Calculated properties

r2SCAN+U gives Rb2PuAs2O6 (space group P-3m1, trigonal) a Rb 4p orbital occupancy per atom of 6.0, a normalized first moment of the occupied Rb 4p projected density of states about the VBM of -9.79 eV, a Pu 6d orbital occupancy per atom of 1.6, a normalized first moment of the occupied Pu 6d projected density of states about the VBM of -3.48 eV, a Pu 5f orbital occupancy per atom of 4.8 and a normalized first moment of the occupied Pu 5f projected density of states about the VBM of -1.55 eV.
r2SCAN gives strontium copper rhenium nitride (Sr2CuReN4) (space group P21/m, monoclinic) a Cu 3d orbital occupancy per atom of 9.6, a normalized first moment of the occupied Cu 3d projected density of states about the VBM of -2.08 eV, a Re 5d orbital occupancy per atom of 4.4, a normalized first moment of the occupied Re 5d projected density of states about the VBM of -5.19 eV, a N 2p orbital occupancy per atom of 4.3 and a normalized first moment of the occupied N 2p projected density of states about the VBM of -3.43 eV.
r2SCAN gives Pd2PtGa (space group P4/mbm) a Pd 4d orbital occupancy per atom of 9.3, a mean energy of the filled palladium 4d states measured from the Fermi level of -2.82 eV, a Pt 5d orbital occupancy per atom of 9.0, a mean energy of the filled platinum 5d states measured from the Fermi level of -2.91 eV, a Ga 4s orbital occupancy per atom of 1.2 and a mean energy of the filled gallium 4s states measured from the Fermi level of -6.94 eV.
r2SCAN+rVV10 gives CsCuCm2S4 (space group Cmcm, orthorhombic) a Cs 5p orbital occupancy per atom of 6.0, a normalized first moment of the occupied Cs 5p projected density of states about the VBM of -8.06 eV, a Cu 3d orbital occupancy per atom of 9.7, a normalized first moment of the occupied Cu 3d projected density of states about the VBM of -1.75 eV, a Cm 6d orbital occupancy per atom of 1.9 and a Cm 5f orbital occupancy per atom of 7.1.